DFT results

1. Ru2Co3Ni3 (P-4m2, #115): PBEsol volume of the conventional unit cell (8 atoms) 88.70 Å³, volume per atom 11.09 Å³
2. Zr2BiSb (R3m, #160): HSE06 cell volume V (hexagonal axes) 304.1 Å³, number of formula units Z 3
3. YPt2Al3 (P6/mmm, #191): PET-OMAD-S (machine-learned potential) volume of the unit cell (Z = 1) 103.2 Å³
4. Ba2SnGe5 (Amm2, #38): PET-OMAD-S (machine-learned potential) unit cell volume (16 atoms) 411.7 Å³, volume per atom 25.73 Å³
5. Ca2RhAgN (P4/mmm, #123): r²SCAN volume of the unit cell (Z = 1) 95.65 Å³, volume per atom 19.13 Å³
6. VSTe (I2_12_12_1, #24): PBEsol unit cell volume (12 atoms) 306.1 Å³
7. NiTa2Br12 (P-1, #2): r²SCAN+rVV10 cell volume V (Z = 1) 417.2 Å³
8. Pb2MgSSe2 (Imm2, #44): WC unit-cell volume 305.0 Å³, number of atoms in the cell 12, volume per atom 25.42 Å³
9. MgSc2Te4 (C2/m): r²SCAN+rVV10 unit cell volume 406.8 Å³, number of atoms in the cell 14
10. MgZn4Te5 (P3m1): HSE06 volume of the unit cell (20 atoms) 599.4 Å³
11. GaBr2I (P-1, #2): PET-MAD-S 1.6+D3(BJ) (machine-learned potential) unit-cell volume (Z = 2) 280.2 Å³
12. TiBeSi (P-6m2, #187): r²SCAN unit cell volume 37.83 Å³, number of atoms in the cell 3
13. BaMg2(PO4)2 (I4_1/acd, #142): r²SCAN+U unit cell volume (104 atoms) 1181 Å³, volume per atom 11.36 Å³
14. PdGa (Pm-3m, #221): r²SCAN unit cell volume 29.18 Å³, number of formula units Z 1, volume per atom 14.59 Å³
15. InAl3As4 (Fmm2, #42): r²SCAN volume of the conventional unit cell 771.1 Å³, number of formula units Z 4, volume per atom 24.10 Å³
16. Fe2YO (Imma, #74): PBEsol volume of the conventional unit cell (Z = 4) 222.2 Å³
17. Zr3CS2 (R-3m, #166): PBEsol unit cell volume (hexagonal axes) 283.1 Å³, number of formula units Z 3
18. Fe2Ir (I4/mmm, #139): r²SCAN cell volume (6 atoms) 77.82 Å³
19. Rb4PtO4 (C2/m, #12): r²SCAN unit cell volume (18 atoms) 382.1 Å³
20. Rb2Hg2InPb (C2/m, #12): r²SCAN conventional cell volume (12 atoms) 397.6 Å³
21. TaNbN2 (Pmma, #51): MACE-MPA-0 (machine-learned potential) unit cell volume 86.65 Å³, number of formula units Z 2
22. VNiB (P-62m, #189): r²SCAN unit-cell volume (9 atoms) 84.96 Å³, volume per atom 9.440 Å³
23. NbIrCuAl (P-43m, #215): PET-OMAD-S (machine-learned potential) unit cell volume 231.3 Å³, number of atoms in the cell 16
24. FeVP2O8F2 (P-1, #2): PBEsol unit cell volume 164.6 Å³, number of formula units Z 1, volume per atom 11.75 Å³
25. WSe3 (Pm-3m): PET-OMAD-S (machine-learned potential) cell volume V 116.6 Å³, number of atoms in the cell 4, volume per atom 29.14 Å³
26. WInO4 (P-3m1): PBEsol unit cell volume (Z = 2) 216.5 Å³, volume per atom 18.04 Å³
27. Ti2Al5Si (P-4m2): r²SCAN conventional cell volume 121.0 Å³, number of formula units Z 1
28. Cu3Rh (Immm): r²SCAN+rVV10 cell volume (Z = 2) 96.04 Å³, volume per atom 12.00 Å³
29. In2SnP (P6_3/mmc, #194): MACE-MPA-0 (machine-learned potential) volume of the conventional unit cell 202.9 Å³, number of formula units Z 2
30. Ag2Ga2S3Te (C2, #5): HSE06 conventional cell volume 381.0 Å³, number of formula units Z 2
31. SbSe2 (C2/m, #12): HSE06+D3 unit cell volume 341.5 Å³, number of formula units Z 4
32. NSe2O (P-1, #2): rVV10 cell volume V (16 atoms) 309.8 Å³